First-principles data

Q: What does HSE06 give for La2Zn3Al (Cm, No. 8)?
A: The unit-cell volume (Z = 2) is 277.4 Å³ and the volume per atom is 23.12 Å³.

Q: What does r2SCAN+U give for Ba3VO4(PO4) (R3m, No. 160)?
A: The unit-cell volume (hexagonal axes) is 597.9 Å³ and the number of atoms in the cell is 39.

Task: estimate the r2SCAN result for MgYAgAu (I4/mmm, No. 139).
Answer: unit cell volume 330.1 Å³ and number of atoms in the cell 16

Task: estimate the PET-OMat-S (machine-learned potential) result for B1 ErS (remark: not the ground state).
Answer: unit cell volume (8 atoms) 162.7 Å³ and volume per atom 20.33 Å³

Q: What does r2SCAN+D4 give for As2Se3 (C2/m)?
A: The unit cell volume (Z = 4) is 485.1 Å³.

Task: estimate the rigid-ion Morse (force field) result for ZrTi3O8 (P2, No. 3).
Answer: volume of the conventional unit cell (12 atoms) 131.3 Å³

Task: estimate the RPBE result for EuO (Fm-3m).
Answer: volume of the conventional unit cell 135.4 Å³ and number of formula units Z 4

Q: What does r2SCAN give for MgTl2SiSe4 (I-42m)?
A: The cell volume (Z = 2) is 432.3 Å³.

Q: What does r2SCAN+rVV10 give for CsRbTl2I6 (Fm-3m)?
A: The cell volume V is 1840 Å³ and the number of formula units Z is 4.

Task: estimate the LDA result for Cs2NaCrF6 (Fm-3m, No. 225).
Answer: volume of the conventional unit cell 596.8 Å³, number of formula units Z 4 and volume per atom 14.92 Å³

Task: estimate the HSE06+D3 result for NaBO2 (R-3c, No. 167).
Answer: volume of the unit cell (hexagonal axes, 72 atoms) 753.1 Å³ and volume per atom 10.46 Å³

Task: estimate the r2SCAN+rVV10 result for BaYAgTe3 (Cmcm, No. 63).
Answer: unit cell volume 769.2 Å³, number of atoms in the cell 24 and volume per atom 32.05 Å³

Q: What does HSE06 give for Ga2TiO5 (Cmcm, No. 63)?
A: The volume of the unit cell is 353.9 Å³ and the number of atoms in the cell is 32.

Task: estimate the PBEsol result for Nb2SbO7F (Cmmm).
Answer: cell volume V (22 atoms) 264.0 Å³

Task: estimate the PBE result for Sn2GeSe3 (P-3m1, No. 164).
Answer: unit cell volume 156.0 Å³, number of formula units Z 1 and volume per atom 26.00 Å³

Task: estimate the r2SCAN result for Pr2Pt5Cu5 (Pmmm, No. 47).
Answer: conventional cell volume (12 atoms) 201.1 Å³

Q: What does r2SCAN give for Sc3Ir2Ag3 (P-62m, No. 189)?
A: The unit-cell volume (Z = 1) is 146.9 Å³.

Q: What does r2SCAN+rVV10 give for Ba5GeN2 (Pmmn, No. 59)?
A: The volume of the conventional unit cell (16 atoms) is 473.3 Å³.

Q: What does HSE06+D3 give for Re2SSe2Te (P-1)?
A: The unit-cell volume is 255.8 Å³ and the number of atoms in the cell is 12.

Q: What does r2SCAN give for Li2SrPbBi2 (P-3m1, No. 164)?
A: The volume of the unit cell is 168.6 Å³ and the number of atoms in the cell is 6.

Q: What does PET-MAD-S 1.6 (machine-learned potential) give for GeNbSi2C3Sn (Cm, No. 8)?
A: The conventional cell volume is 245.8 Å³ and the number of atoms in the cell is 16.

Q: What does SevenNet-l3i5 (machine-learned potential) give for CaPt5 (P6/mmm, No. 191)?
A: The unit cell volume (Z = 1) is 111.7 Å³ and the volume per atom is 18.62 Å³.

Q: What does PBE give for delta-AuSn?
A: The volume of the conventional unit cell is 96.46 Å³ and the number of formula units Z is 2.

Task: estimate the LAK result for LiSrP (Pnma, No. 62).
Answer: volume of the unit cell 263.0 Å³, number of formula units Z 4 and volume per atom 21.92 Å³

Task: estimate the r2SCAN result for HgZnSeS (R3m, No. 160).
Answer: cell volume (hexagonal axes) 291.2 Å³, number of formula units Z 3 and volume per atom 24.27 Å³

Q: What does r2SCAN give for elpasolite Cs2KInF6 (Fm-3m, No. 225)?
A: The unit-cell volume (40 atoms) is 794.4 Å³ and the volume per atom is 19.86 Å³.

Task: estimate the GFN1-xTB (tight binding) result for CGe2Si5 (I-42m, No. 121).
Answer: volume of the conventional unit cell (Z = 2) 306.4 Å³ and volume per atom 19.15 Å³

Q: What does PET-OMAD-S (machine-learned potential) give for SrPdSb (P-6m2, No. 187)?
A: The volume of the unit cell (Z = 1) is 78.61 Å³.

Q: What does PET-OMat-S (machine-learned potential) give for HfNiGe (Pnma)?
A: The unit cell volume is 184.3 Å³ and the number of atoms in the cell is 12.

Q: What does PBEsol give for Ag2TaNbO6 (R3, No. 146)?
A: The unit cell volume (hexagonal axes) is 359.1 Å³, the number of formula units Z is 3 and the volume per atom is 11.97 Å³.

Q: What does r2SCAN give for YCuNiP2 (I-4m2, No. 119)?
A: The unit-cell volume is 145.4 Å³ and the number of atoms in the cell is 10.

Q: What does r2SCAN give for BaRh5P3 (P4/nmm, No. 129)?
A: The cell volume V is 325.8 Å³, the number of formula units Z is 2 and the volume per atom is 18.10 Å³.